Simulation summary

Formula  Symmetry  Case  Functional  Remark  Result  observed
Fe2AlSb  No. 166  -  r2SCAN+rVV10  -  density 6.41 g/cm³; energy above competing phases 45 meV/atom; cohesive energy 4.22 eV/atom; states at Fermi level 0.37 per eV per atom  -
W2Co3Al3  No. 99  -  r2SCAN meta-GGA  -  density 9.974 g/cm³; mean distance to the nearest neighbour 2.505 Å; lattice constant a 3.750 Å; lattice constant c 7.405 Å; mean distance from the W site to its 12 nearest neighbours 2.651 Å  -
PtGaSe3  No. 164  -  r2SCAN+rVV10  -  density 7.32 g/cm³; energy above competing phases 36 meV/atom; cohesive energy 3.98 eV/atom  -
LuCuO3  P-1  -  r2SCAN+U  -  density 8.03 g/cm³; energy above competing phases 59 meV/atom  -
V3S5Se  P3m1  -  r2SCAN+D3(BJ)  -  density 4.076 g/cm³; mean distance to the nearest neighbour 2.366 Å; lattice constant a 3.195 Å; lattice constant c 18.07 Å; mean distance from the V site to its 6 nearest neighbours 2.374 Å  -
Ni6BBi2  No. 225  -1% uniaxial strain along [110]  r2SCAN meta-GGA  -  density 11.07 g/cm³; mean distance to the nearest neighbour 2.139 Å; shortest distance from B to its first shell of neighbours 1.972 Å; longest distance from B to its first shell of neighbours 1.973 Å; mean transverse strain 0.445 %  -
Mn11CrSe12  No. 12  -  HSE06 hybrid DFT  -  density 5.50 g/cm³; energy above competing phases 24 meV/atom  -
Fe73B14Si13 glass  -  -  r2SCAN meta-GGA  a learned potential made the glass  density 6.97 g/cm³  -
CsCl-type CsH  Pm-3m  -  r2SCAN meta-GGA  -  density 4.01 g/cm³; cohesive energy 1.75 eV/atom  CsH (Fm-3m): density = 3.41 g/cm³ (298 K), cohesive energy = 82 kcal/mol
LiPt  No. 187  -  r2SCAN meta-GGA  -  density 12.33 g/cm³; energy above competing phases -71 meV/atom; cohesive energy 4.26 eV/atom; states at Fermi level 0.28 per eV per atom  -
Ca3SnTe4  No. 221  -  r2SCAN meta-GGA  -  density 4.79 g/cm³; energy above competing phases 6 meV/atom; cohesive energy 3.83 eV/atom  -
NiBBi  No. 129  -  r2SCAN+rVV10  -  density 9.72 g/cm³; energy above competing phases 338 meV/atom; cohesive energy 4.42 eV/atom; states at Fermi level 0.26 per eV per atom  -
Ca6HfO8  No. 225  -  r2SCAN+rVV10  -  density 4.24 g/cm³; energy above competing phases 21 meV/atom; cohesive energy 6.25 eV/atom  -
Na2RuNbO6  No. 24  -  r2SCAN meta-GGA  -  density 4.13 g/cm³; cohesive energy 5.16 eV/atom  -
Na3Ti6O14  No. 6  -  r2SCAN meta-GGA  -  density 3.29 g/cm³; cohesive energy 6.04 eV/atom  -
BaMn2BiAs  No. 107  -  r2SCAN meta-GGA  -  density 6.66 g/cm³; energy above competing phases 20 meV/atom; cohesive energy 3.48 eV/atom  -